In7GaSe4S4 [P3m1], at 2 GPa by HSE06+D3 -> ΔV/V -6.909 %
HgPbS2 [P-4m2], at 1 GPa by HSE06 -> ΔV/V -2.038 %
GaIn4P3Sb2 [R3m, No. 160], at 4 GPa by r²SCAN -> ΔV/V -6.051 %
CuTaTi [P4/nmm, No. 129], at 6 GPa by r²SCAN -> ΔV/V -3.485 %
Ta2GaC MAX phase [P63/mmc], at 4 GPa by r²SCAN -> ΔV/V -1.814 %
γ-glycine (C2H5NO2), at 2 GPa by HSE06+D3 -> ΔV/V -5.777 %
C40H60N2O6 [P-1, No. 2], at 1 GPa by rVV10 (remark: doubtful) -> ΔV/V -5.886 %
BiSeO [I4/mmm], at 2 GPa by HSE06 -> ΔV/V -2.387 %